Simulation summary

monoclinic Au₂PtLa₂ [No. 12]
functional: r2SCAN meta-GGA
wavelength at the reflectance minimum: 470 nm
reflectance at the dip minimum: 36 %